Simulation summary

formula & symmetry & functional & position of the highest-frequency peak in the cobalt NQR spectrum [MHz] \\
\hline
Co2Rh4Ir3 & C2/m & DFT-r2SCAN & 3.20 \\